DFT-HSE06 predicts that Mo6 Ta1 in R-3m, no. 166 has a DOS near EF (about ±0.2 eV) of 0.349 states/eV per atom. SOGGA11 predicts that Pd2 Ti1 in I4/mmm, no. 139 ([001] axis strained uniaxially by -1%) has a DOS near EF (about ±0.2 eV) of 0.748 states/eV per atom, an average vF of 3.031 10⁵ m/s, a ΔE vs. the undeformed cell of 0.673 meV/atom and a stress along the uniaxial loading direction (positive for tension) of -1.175 GPa. DFT (LDA) predicts that rocksalt InSe has a DOS near EF (about ±0.2 eV) of 0.504 states/eV per atom and an average vF of 8.402 10⁵ m/s. DFT-HSE06 predicts that Pd1 Ta4 in I4/m, no. 87 has a DOS near EF (about ±0.2 eV) of 0.673 states/eV per atom, a shear modulus (VRH average) of 65.03 GPa, a polycrystalline Young's modulus (Hill) of 176.7 GPa, an elastic tensor component C11 of 288.1 GPa, an elastic tensor component C12 of 153.3 GPa and an elastic tensor component C13 of 177.4 GPa. DFT-PBEsol predicts that Al1 Cu1 Hf1 Ni1 in P63mc, no. 186 has a DOS near EF (about ±0.2 eV) of 0.560 states/eV per atom, a shear modulus (VRH average) of 79.64 GPa, a polycrystalline Young's modulus (Hill) of 204.5 GPa, an elastic tensor component C11 of 271.3 GPa, an elastic tensor component C12 of 111.9 GPa and an elastic tensor component C13 of 93.02 GPa. DFT-HSE06 predicts that Ca1 Cu1 La1 Pd1 in F-43m, no. 216 has a DOS near EF (about ±0.2 eV) of 0.547 states/eV per atom, an average vF of 5.514 10⁵ m/s, a shear modulus (VRH average) of 22.85 GPa, a polycrystalline Young's modulus (Hill) of 60.14 GPa, an elastic tensor component C11 of 88.28 GPa and an elastic tensor component C12 of 37.46 GPa. DFT-r2SCAN predicts that Ag2 Rh1 Zn4 in I4/mmm, no. 139 has a DOS near EF (about ±0.2 eV) of 0.310 states/eV per atom. DFT (LDA) gives C1 Mo1 Si2 W1 Y2 in Cm, no. 8 (+2% strain along [001], no Poisson relaxation) a DOS near EF (about ±0.2 eV) of 0.282 states/eV per atom. TM gives Au3 Fe1 Ti4 in P4/mmm, no. 123 (+0.75% biaxial strain parallel to (110)) a DOS near EF (about ±0.2 eV) of 1.115 states/eV per atom. N12 predicts that Co1 Ir1 Mn1 V1 in Pmmm, no. 47 has a DOS near EF (about ±0.2 eV) of 0.957 states/eV per atom, an average vF of 3.602 10⁵ m/s, a spin polarization around the Fermi energy of -13.56 % and a largest local spin magnetic moment μ_spin of 1.602 Bohr magnetons. SG4 gives Pt8 Sn1 in I4/mmm, no. 139 a DOS near EF (about ±0.2 eV) of 0.978 states/eV per atom. DFT-PBEsol predicts that Mo2SnSi in R3m has a DOS near EF (about ±0.2 eV) of 0.805 states/eV per atom and an average vF of 3.437 10⁵ m/s. DFT-HSE06 gives C3 Nb3 Ta1 W2 in P3m1, no. 156 a DOS near EF (about ±0.2 eV) of 0.311 states/eV per atom. DFT-PBEsol gives HfRh5 in Cmmm (+1% biaxial strain in the (001) plane) a DOS near EF (about ±0.2 eV) of 1.167 states/eV per atom, a ΔE vs. the undeformed cell of 3.445 meV/atom and a half-trace of the in-plane stress tensor (compression negative) of 3.691 GPa. v2-sregTM predicts that a (110)-oriented Sc3 Se2 Te2 surface in C2/m, no. 12 (11.1 Å thick) has a DOS near EF (about ±0.2 eV) of 0.318 states/eV per atom. mBEEF predicts that YCoGa5 in P4/mmm has a DOS near EF (about ±0.2 eV) of 0.267 states/eV per atom. vdW-DF predicts that Al1 Ir7 in I4/mmm, no. 139 has a DOS near EF (about ±0.2 eV) of 0.779 states/eV per atom. DFT-HSE06 gives Si1 V5 in Cmmm, no. 65 (at 4.5 GPa) a DOS near EF (about ±0.2 eV) of 0.498 states/eV per atom. DFT (LDA) predicts that CaCu2Ga3 in P6/mmm has a DOS near EF (about ±0.2 eV) of 0.240 states/eV per atom. DFT-HSE06 predicts that the (100) surface of MgIrGe in P4/nmm (10.2 Å film) has a DOS near EF (about ±0.2 eV) of 0.272 states/eV per atom. vdW-DF-cx predicts that Ca1 Cu1 Ir1 in Imma, no. 74 has a DOS near EF (about ±0.2 eV) of 0.777 states/eV per atom. DFT-HSE06 gives Co3 Fe2 Ge1 in P-3m1, no. 164 ([0001] axis strained uniaxially by -1%) a DOS near EF (about ±0.2 eV) of 0.113 states/eV per atom, a spin polarization around the Fermi energy of 99.46 %, a largest local spin magnetic moment μ_spin of 3.314 Bohr magnetons, a ΔE vs. the undeformed cell of 1.392 meV/atom and a stress along the uniaxial loading direction (positive for tension) of -3.788 GPa. DFT-r2SCAN gives C1 Ge5 in Imm2, no. 44 a DOS near EF (about ±0.2 eV) of 0.048 states/eV per atom. DFT-r2SCAN gives Ag3 Au1 Ba3 In2 in Cm, no. 8 a DOS near EF (about ±0.2 eV) of 0.635 states/eV per atom. rMS-RPBEl gives Co1 V3 in P63/mmc, no. 194 a DOS near EF (about ±0.2 eV) of 1.295 states/eV per atom. vdW-DF-C09 gives In3 Pd4 Sb1 Sn2 in P3m1, no. 156 a DOS near EF (about ±0.2 eV) of 0.359 states/eV per atom. SCAN predicts that Ni1 Rh1 Sr1 in Imma, no. 74 has a DOS near EF (about ±0.2 eV) of 0.765 states/eV per atom. DFT-r2SCAN gives VZrCN in I41md a DOS near EF (about ±0.2 eV) of 0.568 states/eV per atom. DFT-PBEsol gives Ag1 Al2 Ni6 in Fmmm, no. 69 (cell parameters taken from Pd6AgAl2) a DOS near EF (about ±0.2 eV) of 1.190 states/eV per atom. HSE03+SOC predicts that Al1 Ga2 Zr1 in I-4m2, no. 119 has a DOS near EF (about ±0.2 eV) of 0.263 states/eV per atom and an average vF of 7.871 10⁵ m/s. PBEsol+SOC gives Fe5 Ir1 in C2/m, no. 12 a DOS near EF (about ±0.2 eV) of 0.771 states/eV per atom, a largest local spin magnetic moment μ_spin of 2.572 Bohr magnetons and a magnitude of the largest atomic orbital magnetic moment of 0.093 Bohr magnetons. DFT (LDA) predicts that Co1 Pt1 Ta1 Zn1 in F-43m, no. 216 (remark: not the ground state) has a DOS near EF (about ±0.2 eV) of 0.978 states/eV per atom, an average vF of 2.655 10⁵ m/s, a spin polarization around the Fermi energy of -18.29 % and a largest local spin magnetic moment μ_spin of 0.534 Bohr magnetons.